{"compound": "Ta₂Fe₃Co", "space_group": "P6₃/mmc", "system": "(101̄0) facet, 8.1 Å film", "method": "PBEsol+DMFT", "Sommerfeld parameter γ [mJ/(mol K²)]": 76.92}
{"compound": "Sr₂CuPd₃P₄", "space_group": "P4̄m2", "method": "PBEsol+DMFT", "Sommerfeld parameter γ [mJ/(mol K²)]": 9.53}
{"compound": "Co₃Al", "space_group": "Fm3̄m", "method": "PBEsol+DMFT", "Sommerfeld parameter γ [mJ/(mol K²)]": 96.20}
{"compound": "Zr3RuAl3Sn2", "space_group": "P-62m", "method": "PBEsol+DMFT", "Sommerfeld parameter γ [mJ/(mol K²)]": 12.420}
{"compound": "InRuAs", "space_group": "P6̄2m", "method": "PBEsol+DMFT", "Sommerfeld parameter γ [mJ/(mol K²)]": 5.613}
{"compound": "MoZnAl₂", "space_group": "I4̄m2", "method": "PBEsol+DMFT", "Sommerfeld parameter γ [mJ/(mol K²)]": 0.796}
{"compound": "Ni₃GaTe₂", "system": "two-dimensional structure, two layers, turned 180°, Te over Ga", "method": "PBEsol+DMFT", "Sommerfeld parameter γ [mJ/(mol K²)]": 10.416}
{"compound": "SrCoCuZn", "space_group": "R3m", "method": "PBEsol+DMFT", "Sommerfeld parameter γ [mJ/(mol K²)]": 10.700}
{"compound": "MnFe₂Ni₂", "space_group": "C2/m", "method": "PBEsol+DMFT", "Sommerfeld parameter γ [mJ/(mol K²)]": 48.530}
{"compound": "NiSbTe", "space_group": "P2₁3", "system": "(001) facet, 6.3 Å film", "method": "PBEsol+DMFT", "Sommerfeld parameter γ [mJ/(mol K²)]": 8.349}
{"compound": "PtCo₂PdNi₄", "space_group": "Pmmm", "system": "-0.5% uniaxial strain along [100]", "method": "PBEsol+DMFT", "Sommerfeld parameter γ [mJ/(mol K²)]": 191.44}
{"compound": "C15 GdNi₂", "method": "PBEsol+DMFT", "Sommerfeld parameter γ [mJ/(mol K²)]": 2.904}
{"compound": "ZrMo₂Si₆", "space_group": "C222", "method": "PBEsol+DMFT", "Sommerfeld parameter γ [mJ/(mol K²)]": 4.761}
{"compound": "Hf2PdAl3", "space_group": "R-3m", "method": "PBEsol+DMFT", "Sommerfeld parameter γ [mJ/(mol K²)]": 10.734}
{"compound": "Cr3Cu", "space_group": "P63/mmc", "method": "PBEsol+DMFT", "Sommerfeld parameter γ [mJ/(mol K²)]": 12.156}
{"compound": "Ti₃In₂", "system": "(101̄1) surface slab, about 8 Å thick ({411} on the underlying cubic axes)", "method": "PBEsol+DMFT", "Sommerfeld parameter γ [mJ/(mol K²)]": 21.280}
{"compound": "NbMnRuGa", "space_group": "F4̄3m", "system": "-1.5% biaxial strain in the (001) plane", "method": "PBEsol+DMFT", "Sommerfeld parameter γ [mJ/(mol K²)]": 24.500}
{"compound": "Ti₂Ta₂Zn", "space_group": "Fmmm", "method": "PBEsol+DMFT", "Sommerfeld parameter γ [mJ/(mol K²)]": 17.460}
{"compound": "Pb2VMo2Se10", "space_group": "P-3m1", "system": "on the lattice of Sn2VMo2Se10", "method": "PBEsol+DMFT", "Sommerfeld parameter γ [mJ/(mol K²)]": 42.45}
{"compound": "IrPd2AgO6", "space_group": "R3", "method": "PBEsol+DMFT", "Sommerfeld parameter γ [mJ/(mol K²)]": 16.84}
{"compound": "VCr₃Ru₄", "space_group": "Im3̄m", "method": "PBEsol+DMFT", "Sommerfeld parameter γ [mJ/(mol K²)]": 92.00}
{"compound": "V₄SiSb₂", "space_group": "I4/mcm", "system": "(101) facet, 4.2 Å film", "method": "PBEsol+DMFT", "Sommerfeld parameter γ [mJ/(mol K²)]": 19.439}
{"compound": "MgZrIrCo", "space_group": "F4̄3m", "method": "PBEsol+DMFT", "Sommerfeld parameter γ [mJ/(mol K²)]": 3.420}
{"compound": "NdCo2P2", "space_group": "I4/mmm", "system": "(101) surface, 3.5 Å film", "method": "PBEsol+DMFT", "Sommerfeld parameter γ [mJ/(mol K²)]": 23.290}
{"compound": "TiPt2Al", "space_group": "P4/mmm", "system": "-1% biaxial strain in the (001) plane", "method": "PBEsol+DMFT", "Sommerfeld parameter γ [mJ/(mol K²)]": 7.048}
{"compound": "Y₂ZnCo₃", "space_group": "R3̄m", "method": "PBEsol+DMFT", "Sommerfeld parameter γ [mJ/(mol K²)]": 30.798}
{"compound": "Co4AgNi", "space_group": "P-6m2", "method": "PBEsol+DMFT", "Sommerfeld parameter γ [mJ/(mol K²)]": 82.98}
{"compound": "Sc₃PtNi₂", "space_group": "P4/mmm", "method": "PBEsol+DMFT", "Sommerfeld parameter γ [mJ/(mol K²)]": 9.960}
{"compound": "ZrRuIrIn", "space_group": "I4̄m2", "method": "PBEsol+DMFT", "Sommerfeld parameter γ [mJ/(mol K²)]": 0.964}
{"compound": "NbVP", "space_group": "P6̄2m", "method": "PBEsol+DMFT", "Sommerfeld parameter γ [mJ/(mol K²)]": 3.033}
{"compound": "TaTiN₂", "space_group": "Cmc2₁", "method": "PBEsol+DMFT", "Sommerfeld parameter γ [mJ/(mol K²)]": 6.700}
{"compound": "Co₃Si", "space_group": "Pm3̄m", "method": "PBEsol+DMFT", "Sommerfeld parameter γ [mJ/(mol K²)]": 31.640}